Simulation summary

| crystal | symmetry | method | result |
|---|---|---|---|
| kesterite Ag₂CdS₄Sn | - | r2SCAN+rVV10 | conventional cell volume 387.5 Å³; number of formula units Z 2 |
| NbSi₄Ti | F222 | PET-OMat-S (machine-learned potential) | conventional cell volume (Z = 4) 347.9 Å³ |
| NbV5Sn2 | P-4m2 | PET-MAD-S 1.6 (machine-learned potential) | conventional cell volume (8 atoms) 124.8 Å³; volume per atom 15.60 Å³ |
| Al₂GaO₆Sc | Cm | MACE-MPA-0 (machine-learned potential) | conventional cell volume (20 atoms) 203.9 Å³ |
| InSrZn | P6₃/mmc | DFT-r2SCAN | conventional cell volume 165.2 Å³; number of formula units Z 2; volume per atom 27.53 Å³ |
| GdO₄Zn₃ | P3 | DFT-r2SCAN | conventional cell volume 958.3 Å³; number of atoms in the cell 72 |
| Ge₉Ni₂₅ | P3̄ | DFT-r2SCAN | conventional cell volume (34 atoms) 385.2 Å³ |
| C₁₀H₁₄O₄Pt | P1̄ | rVV10 | conventional cell volume (Z = 1) 265.6 Å³; volume per atom 9.160 Å³ |